* magnesium cadmium selenide MgCdSe2 in R3m, missing Se atom (VSe), lattice site 3a (0 0 0.88), growth environment most favourable for its incorporation: r²SCAN+rVV10 with HSE06 band edges ΔH_f (E_F = E_VBM + E_g/2) 1.59 eV
* C11H11Br2NO5 in P-1: r²SCAN+rVV10 electron effective mass m* 9.40 m_0
* ilmenite-type MgSnO3 in R-3, electrons: HSE06 with spin–orbit coupling S at carrier concentration 1e+18 cm⁻³ and T = 900 K -490 uV/K, S at carrier concentration 1e+19 cm⁻³ and T = 900 K -295 uV/K, S at carrier concentration 1e+20 cm⁻³ and T = 900 K -123 uV/K
* NbCo2Rh intermetallic in P4/mmm: r²SCAN avg. spin mag. moment per Co (own + induced) 0.89 μ_B